monoclinic intermetallic Ca$_{8}$PtZn$_{2}$ in C2/m by r²SCAN -> σ$_{abs}$/V for a small spherical nanoparticle in water at λ = 400–700 nm 43 μm²/μm³, σ$_{abs}$/V for a small spherical nanoparticle in water at λ = 700–1350 nm 7.3 μm²/μm³
monoclinic iridium platinum germanide (IrPt$_{2}$Ge$_{4}$) in C2/m by r²SCAN -> σ$_{abs}$/V for a small spherical nanoparticle in water at λ = 400–700 nm 13 μm²/μm³, σ$_{abs}$/V for a small spherical nanoparticle in water at λ = 700–1350 nm 3.9 μm²/μm³
MgNbRuRh in F-43m by r²SCAN -> σ$_{abs}$/V for a small spherical nanoparticle in water at λ = 400–700 nm 8.0 μm²/μm³, σ$_{abs}$/V for a small spherical nanoparticle in water at λ = 700–1350 nm 3.6 μm²/μm³
trigonal intermetallic Y$_{2}$ZrIr$_{3}$ in P$\bar{3}$m1 by r²SCAN -> σ$_{abs}$/V for a small spherical nanoparticle in water at λ = 400–700 nm 19 μm²/μm³, σ$_{abs}$/V for a small spherical nanoparticle in water at λ = 700–1350 nm 6.1 μm²/μm³
NaCuScTe3 in P21/m by r²SCAN+rVV10 -> σ$_{abs}$/V for a small spherical nanoparticle in water at λ = 400–700 nm 14 μm²/μm³, σ$_{abs}$/V for a small spherical nanoparticle in water at λ = 700–1350 nm 12 μm²/μm³
orthorhombic lanthanum platinum germanide (La$_{5}$PtGe$_{2}$) in Pbam by r²SCAN -> σ$_{abs}$/V for a small spherical nanoparticle in water at λ = 400–700 nm 19 μm²/μm³, σ$_{abs}$/V for a small spherical nanoparticle in water at λ = 700–1350 nm 5.2 μm²/μm³
tetragonal intermetallic CaMg$_{2}$Cu in P4/nmm by r²SCAN -> σ$_{abs}$/V for a small spherical nanoparticle in water at λ = 400–700 nm 24 μm²/μm³, σ$_{abs}$/V for a small spherical nanoparticle in water at λ = 700–1350 nm 2.7 μm²/μm³
orthorhombic intermetallic HfZrCu$_{6}$ in Pmm2 by r²SCAN -> σ$_{abs}$/V for a small spherical nanoparticle in water at λ = 400–700 nm 17 μm²/μm³, σ$_{abs}$/V for a small spherical nanoparticle in water at λ = 700–1350 nm 5.5 μm²/μm³
orthorhombic strontium cobalt iron oxide (Sr$_{2}$CoFeO$_{6}$) in Cmmm by r²SCAN+U -> σ$_{abs}$/V for a small spherical nanoparticle in water at λ = 400–700 nm 26 μm²/μm³, σ$_{abs}$/V for a small spherical nanoparticle in water at λ = 700–1350 nm 11 μm²/μm³
HoPt3 in Pm-3m by r²SCAN -> σ$_{abs}$/V for a small spherical nanoparticle in water at λ = 400–700 nm 7.7 μm²/μm³, σ$_{abs}$/V for a small spherical nanoparticle in water at λ = 700–1350 nm 5.8 μm²/μm³
hexagonal La$_{2}$Ni$_{2}$SbP in P$\bar{6}$m2 by r²SCAN -> σ$_{abs}$/V for a small spherical nanoparticle in water at λ = 400–700 nm 17 μm²/μm³, σ$_{abs}$/V for a small spherical nanoparticle in water at λ = 700–1350 nm 6.3 μm²/μm³
Nb6PtAl in Pm-3 by r²SCAN -> σ$_{abs}$/V for a small spherical nanoparticle in water at λ = 400–700 nm 11 μm²/μm³, σ$_{abs}$/V for a small spherical nanoparticle in water at λ = 700–1350 nm 2.8 μm²/μm³
tetragonal intermetallic YIr$_{2}$Al$_{2}$ in I4/mmm by r²SCAN -> σ$_{abs}$/V for a small spherical nanoparticle in water at λ = 400–700 nm 16 μm²/μm³, σ$_{abs}$/V for a small spherical nanoparticle in water at λ = 700–1350 nm 5.3 μm²/μm³
tetragonal intermetallic MgIrAl$_{5}$ in P4/mmm by r²SCAN -> σ$_{abs}$/V for a small spherical nanoparticle in water at λ = 400–700 nm 12 μm²/μm³, σ$_{abs}$/V for a small spherical nanoparticle in water at λ = 700–1350 nm 3.3 μm²/μm³
tetragonal calcium bismuth nitride (Ca$_{7}$Bi$_{3}$N$_{2}$) in I4/mmm by r²SCAN+rVV10 -> σ$_{abs}$/V for a small spherical nanoparticle in water at λ = 400–700 nm 3.3 μm²/μm³, σ$_{abs}$/V for a small spherical nanoparticle in water at λ = 700–1350 nm 10 μm²/μm³
tetragonal niobium sulfide (Nb$_{5}$S$_{4}$) in I4/m by r²SCAN -> σ$_{abs}$/V for a small spherical nanoparticle in water at λ = 400–700 nm 14 μm²/μm³, σ$_{abs}$/V for a small spherical nanoparticle in water at λ = 700–1350 nm 5.3 μm²/μm³